Simulation summary

TiO2 in No. 136, lattice parameters set to SnO2 values by GLLB-SC => computed minimum direct energy gap 3.269 eV; vs experimental value: unstrained TiO2 (anatase, I41/amd): smallest direct gap 3.5 eV
NaCl, at 2 gigapascals by PET-OMat-S (machine-learned potential) (remark: doubtful) => directionally averaged lattice thermal conductivity κL at 300 K 6.498 W m-1 K-1, average lattice thermal conductivity of the isotopically pure crystal at 300 K 6.609 W m-1 K-1; vs experimental value: NaCl (rocksalt, Fm-3m) at ambient pressure: thermal conductivity 6.5 W/(m K) (300 K)
TaW3 in No. 221 by GGA-PBEsol => min. optical phonon freq. at Γ (imag. as negative) 98.37 cm^-1
Y2SbAs in No. 141 by r²SCAN+rVV10 => ΔHf -1.58 eV per atom